Simulation summary

| formula | space group | method | hole Fröhlich coupling constant | Fröhlich α for electrons |
|---|---|---|---|---|
| Sr2ZnS3 | Pnma | r2SCAN meta-GGA | 2.7 | 1.8 |